Computed values

* 2H-SiC [P63mc], (10-10) surface: G0W0@r2SCAN, with the vacuum from r2SCAN IP (G0W0, most stable surface) 6.65 eV, depth of the G0W0 quasiparticle conduction band edge below the vacuum level 3.14 eV [lab value: SiC (phase not stated): surface ionisation energy 6.46 eV (p-type; sum of electron affinity and band gap), surface electron affinity 4 eV]